Formula & Symmetry & Functional & Result \\
\hline
Ge5As2S5 & P3m1 & PBE & cell volume V 260.4 Å³; number of formula units Z 1 \\
Ga2AlAs2Sb5 & R3m & PBEsol & volume of the conventional unit cell (hexagonal axes, Z = 3) 880.0 Å³ \\
CaF$_5$Ni & C2/m, monoclinic & r2SCAN+U & cell volume V (Z = 2) 184.0 Å³ \\
Hg6SSeTe4 & P3m1 & PBEsol & unit cell volume 384.9 Å³; number of atoms in the cell 12 \\